crystal & space group & case & functional & remark & transition level (5+/3+) above E$_v$ [eV] & transition level (5+/3+) below E$_c$ [eV] \\
\hline
monoclinic ZrO$_2$ & P2$_1$/c, No. 14 & (C$_{O}$–Ga$_{Zr}$) defect complex & DFT-HSE06 & the host may rearrange around C_O–Ga_Zr(+5); C_O–Ga_Zr(+5) may not be converged & 2.21 & 2.99 \\